DFT results

La₃YSc₂O₆ in C2/m
functional: PBEsol
volume of the unit cell: 466.6 Å³
number of atoms in the cell: 24

Ag2Sb2SeS5 in Cm
functional: SevenNet-0 (machine-learned potential)
volume of the unit cell: 523.2 Å³
number of formula units Z: 2

alpha-Cr₂O₃
functional: r2SCAN
volume of the unit cell (hexagonal axes): 289.2 Å³
number of atoms in the cell: 30
volume per atom: 9.640 Å³

Y₃AgAl₃ in C2/m
functional: r2SCAN
volume of the unit cell (Z = 4): 665.6 Å³
volume per atom: 23.77 Å³

Pt₃In₂Ga₂ in C2/m
functional: r2SCAN
volume of the unit cell (14 atoms): 251.3 Å³

NbPdS₃ in Pm
functional: r2SCAN+rVV10
volume of the unit cell: 1502 Å³
number of formula units Z: 16

Ba₂LaPO₆ in Fm3̄m
functional: WC
volume of the unit cell: 550.1 Å³
number of formula units Z: 4
volume per atom: 13.75 Å³

ordered Hf₀.₂₅Ti₀.₇₅Si in Pmc2₁
functional: PET-OMAD-S (machine-learned potential)
volume of the unit cell (16 atoms): 241.9 Å³

K₄Y₃USe₈ in R3̄m
functional: r2SCAN+rVV10
volume of the unit cell (hexagonal axes, 48 atoms): 1392 Å³

LiPb₄GdTh₆Cl₃₆ in P1
functional: r2SCAN+rVV10
volume of the unit cell: 1459 Å³
number of formula units Z: 1

Y₈Mg₂In in C2/m
functional: r2SCAN
volume of the unit cell: 656.0 Å³
number of atoms in the cell: 22

Hf₂SnB₂ in R3̄m
functional: r2SCAN
volume of the unit cell (hexagonal axes, Z = 3): 220.3 Å³

NaInSn₂ in P2₁2₁2₁
functional: r2SCANh
volume of the unit cell (16 atoms): 475.4 Å³
volume per atom: 29.71 Å³

wurtzite ZnSe in P63mc
functional: r2SCAN
volume of the unit cell: 91.03 Å³
number of atoms in the cell: 4

La₂PtSi₃ in Pmm2
functional: r2SCAN+SOC
volume of the unit cell (Z = 1): 132.0 Å³

Hg₂ZnS₂Se in P3m1
functional: PBE
volume of the unit cell: 155.0 Å³
number of formula units Z: 1